DFT results

Crystal & Symmetry & Theory & Result \\
\hline
Ni$_3$Ta$_2$Si & R$\bar{3}$m & r2SCAN & absolute value of the nuclear quadrupole coupling constant of nickel 7.25 MHz; highest nuclear quadrupole resonance frequency of nickel 3.65 MHz; electric field gradient V$_{zz}$ at Si -0.45 ×10²¹ V/m²; (V$_{xx}$ − V$_{yy}$)/V$_{zz}$ at the Si site 0.00 \\
Zr2NiZn & P4/mmm & r2SCAN & absolute value of the nuclear quadrupole coupling constant of nickel 4.42 MHz; highest nuclear quadrupole resonance frequency of nickel 2.21 MHz; electric field gradient V$_{zz}$ at Zn 0.55 ×10²¹ V/m²; (V$_{xx}$ − V$_{yy}$)/V$_{zz}$ at the Zn site 0.00; absolute value of the nuclear quadrupole coupling constant of zinc 1.63 MHz; highest nuclear quadrupole resonance frequency of zinc 0.490 MHz \\
C$_5$H$_7$NO & P2$_1$/c & r²SCAN+rVV10 & absolute value of the nuclear quadrupole coupling constant of nitrogen 2.67 MHz; highest nuclear quadrupole resonance frequency of nitrogen 2.29 MHz \\
ScYLa$_2$O & P4/mmm & r²SCAN+rVV10 & absolute value of the nuclear quadrupole coupling constant of oxygen 1.41 MHz; highest nuclear quadrupole resonance frequency of oxygen 0.424 MHz \\